Computed values

Task: estimate the r2SCAN+U result for monoclinic Al1 B1 O5 V1 (P2_1/c, No. 14) (remark: the magnetic order is undecided).
Answer: largest atomic magnetic moment 0.74 μB, magnetization 0.14 T and lowest energy among non-FM spin configurations, referenced to FM -1 meV per magnetic atom

Task: estimate the r2SCAN+U shifted to the HSE06 gap result for cubic calcium manganese oxide (CaMnO2) (Fd-3m, No. 227).
Answer: long-wavelength index of refraction 1.94, high-frequency dielectric constant 3.75, 589 nm refractive index 1.97, Vd 35, direct optical absorption onset E_onset at 1 μm⁻¹ 4.48 eV and calculated E_onset − Eg 0.58 eV

Task: estimate the r²SCAN result for the (100) surface plane of orthorhombic lithium chromium gallium carbide (LiCr4GaC2) (Pmma, No. 51).
Answer: surface energy γ 1.5 J/m^2

Q: What does LDA give for InGa3Al8As12 (Cm)?
A: The me* is 0.08 mₑ.

Q: What does r2SCAN+rVV10 with HSE06 band edges give for P6_3/mmc WSe2(0001) on top of R-3m Bi2Te3(0001)?
A: The conduction-band offset (WSe2 minus Bi2Te3) is 1.39 eV.

Task: estimate the GGA-PBEsol result for monoclinic hafnium zirconium titanium nitride (Hf2ZrTiN4) (C2/m, No. 12) (-3% biaxial strain parallel to (100)).
Answer: cell volume per atom 11 Å^3/atom

Task: estimate the HSE result for monoclinic Br1 Cu1 O8 S2 (C2/m, No. 12).
Answer: size of the largest magnetic moment inside any copper atomic sphere 0.80 μB, size of the largest magnetic moment inside any bromine atomic sphere 0.21 μB and size of the largest magnetic moment inside any oxygen atomic sphere 0.15 μB

Task: estimate the r2SCAN+U result for orthorhombic magnesium cobalt oxide (Mg3Co2O7) (Cmc2_1, No. 36).
Answer: m*_DOS (electrons) 1.3 mₑ, effective density of states at the conduction band edge at room temperature 3.7e+19 cm^-3, energy of the next same-spin conduction band above the lowest conduction band 0.13 eV, absolute energy difference between the majority- and minority-spin conduction band edges 0.82 eV, mh* 5.6 mₑ and effective hole mass for density of states calculations 6.1 mₑ

Q: What does r²SCAN give for filled skutterudite ThFe4P12?
A: The modulus of rigidity (G) is 151 GPa, the tensile modulus is 350 GPa, the Poisson's ratio is 0.16, the density is 5.83 g cm⁻³, the bulk modulus B is 171 GPa and the universal anisotropic index is 0.01.

Task: estimate the r²SCAN result for monoclinic hafnium zirconium silicide (HfZr3Si4) (Pm, No. 6).
Answer: lightness in the CIE L*a*b* color space 75, a* coordinate in CIELAB color space 2, CIE 1976 b* coordinate 5 and CIELAB chroma C* 5

Q: What does r2SCAN+rVV10 give for tetragonal zinc indium tin antimonide (ZnIn2SnSb4) (I-42m, No. 121)?
A: The cell volume per atom is 33 Å^3/atom.

Task: estimate the r2SCAN+rVV10 result for orthorhombic cadmium tin selenide (Cd14SnSe16) (Cmm2, No. 35).
Answer: density 5.55 g cm⁻³, energy above the convex hull of competing phases 23 meV per atom and energy of cohesion 2.78 eV/atom

Task: estimate the HSE result for rhombohedral Mg1 Pb4 Se4 Te1 (R3m, No. 160).
Answer: calculated smallest direct gap 0.734 eV

Task: estimate the r²SCAN result for monoclinic Ca-Mg-Au compound CaMg9Au3 (C2/m, No. 12).
Answer: lightness in the CIE L*a*b* color space 89, a* coordinate in CIELAB color space 0.00, CIE 1976 b* coordinate 4 and CIELAB chroma C* 4

Task: estimate the rVV10 result for trigonal tantalum niobium sulfide (TaNbS4) (P-3m1, No. 164) (periodic 1/1 multilayer).
Answer: bulk modulus K 48 GPa

Task: estimate the r²SCAN result for tetragonal Nb-Pd-In compound NbPd14In (P4/mmm, No. 123).
Answer: cell volume per atom 15 Å^3/atom

Task: estimate the r²SCAN result for Ru2CuZn (P4mm).
Answer: ruthenium 4d density of states at the Fermi energy per eV per ruthenium atom 0.70, copper 3d density of states at the Fermi energy per eV per copper atom 0.14 and zinc 3d density of states at the Fermi energy per eV per zinc atom 0.013

Task: estimate the HSE result for tetragonal barium titanium sulfide (Ba3Ti2S7) (I4/mmm, No. 139) (pressurized to 2 GPa) (remark: doubtful).
Answer: calculated energy band gap 0.6 eV

Task: estimate the GLLB-SC result for orthorhombic indium aluminum arsenide (InAl2As3) (Imm2, No. 44).
Answer: calculated smallest direct gap 2.106 eV

Q: What does an optimally tuned hybrid with spin-orbit coupling give for orthorhombic strontium silver tin sulfide (SrAg2SnS4) (I222, No. 23)?
A: The calculated energy band gap is 1.5 eV.

Q: What does r2SCAN+rVV10 give for monoclinic rubidium sodium silver arsenide (RbNaAgAs) (P2_1/m, No. 11)?
A: The Ag–As nearest-neighbor distance is 2.54 Å, the Na–As nearest-neighbor distance is 3.06 Å and the Rb–Na nearest-neighbor distance is 3.39 Å.

Q: What does r2SCAN+U give for NaCoRuCl6 (C2)?
A: The m*_DOS (electrons) is 17 mₑ, the effective density of states at the conduction band edge at room temperature is 1.8e+21 cm^-3, the energy of the next same-spin conduction band above the lowest conduction band is 1.25 eV, the mh* is 5.5 mₑ, the effective hole mass for density of states calculations is 6.7 mₑ and the 300 K effective density of valence-band states NV is 4.4e+20 cm^-3.

Task: estimate the r²SCAN result for pseudo-hollandite RbCr5Se8 (at T = 300 K).
Answer: lattice thermal conductivity along the a axis 1.9 W/mK, b-axis lattice thermal conductivity 4.0 W/mK and lattice thermal conductivity along the c axis 1.4 W/mK

Task: estimate the r2SCAN+rVV10 result for triclinic C10H7BrClNO (P-1, No. 2).
Answer: B/G ratio 1.97, speed of sound (longitudinal) 3.24 km s⁻¹, shear sound velocity 1.78 km s⁻¹, average sound speed v_avg 1.99 km s⁻¹, θ_Debye 264 K and κL,min 0.75 W/mK

Task: estimate the PBEsol+SOC result for La2ZnGa (P4/mmm).
Answer: N(E) within ~0.2 eV of EF 1.066 states/eV per atom and mean carrier speed at the Fermi energy 2.788 10⁵ m/s

Task: estimate the GGA-PBEsol result for tetragonal Bi2 O1 Se1 Sr5 (P4/mmm, No. 123).
Answer: calculated energy band gap 0.8 eV

Task: estimate the r2SCAN+rVV10 result for P6_3/mmc CaIn2P2(0001) on Fd-3m Ge(111).
Answer: shortest film–substrate distance 2.62 Å

Q: What does r2SCAN + SOC give for mobile holes (h⁺) in rhombohedral barium platinum oxide (Ba4PtO6) (R-3c, No. 167)?
A: The absolute Seebeck coefficient S(T = 600 K) at doping level N = 1e+18 cm⁻³ is 714 μV K⁻¹, the absolute Seebeck coefficient S(T = 600 K) at doping level N = 1e+19 cm⁻³ is 516 μV K⁻¹, the absolute Seebeck coefficient S(T = 600 K) at doping level N = 1e+20 cm⁻³ is 320 μV K⁻¹ and the absolute Seebeck coefficient S(T = 600 K) at doping level N = 1e+21 cm⁻³ is 135 μV K⁻¹.

Task: estimate the r2SCAN+rVV10 shifted to the HSE06 gap result for monoclinic potassium bismuth chromium selenide (K3Bi2CrSe6) (C2/m, No. 12).
Answer: long-wavelength index of refraction 2.84, high-frequency dielectric constant 8.06, 589 nm refractive index 3.23, double refraction at long wavelengths 0.374, Δn at 589 nm 0.563 and direct optical absorption onset E_onset at 1 μm⁻¹ 1.98 eV

Task: estimate the r2SCAN+U result for monoclinic Ca7 Mn5 O24 Sr1 Ti3 (Cm, No. 8).
Answer: Mn 3d electron count per atom (filled states) 4.8, occupied Mn 3d band center relative to the valence band maximum -4.05 eV, Ti 3d electron count per atom (filled states) 1.9, occupied Ti 3d band center relative to the valence band maximum -3.43 eV, O 2p electron count per atom (filled states) 5.1 and occupied O 2p band center relative to the valence band maximum -2.36 eV

Experiment gives YCuO2 (phase not stated) an optical gap of 3.5 eV.
Q: What does HSE give for delafossite YCuO2 (R-3m, No. 166)?
A: The calculated energy band gap is 3.9 eV.

Experimentally, C (diamond, Fd-3m) has an electron mass of 0.386 m_e (single crystal, conductivity, time-resolved cyclotron resonance).
Q: What does r²SCAN give for monoclinic C (C2/m, No. 12)?
A: The me* is 0.43 mₑ.